Computed values

triclinic BaFe(SeO4)2 (space group P-1) was studied in r2SCAN+U, where its n-type DOS effective mass equals 0.33 mₑ, its conduction band effective density of states Nc at room temperature equals 4.8e+18 per cm³, its gap to the next-higher conduction band in the same spin channel equals 1.20 eV, its separation between the spin-up and spin-down conduction band minima equals 0.14 eV, its effective mass (holes) equals 19 mₑ and its valence band DOS mass equals 13 mₑ.
Within r2SCAN+rVV10, C6H24F2N12O10P2 (space group P1) is found to have a calculated lowest direct bandgap of 5.26 eV.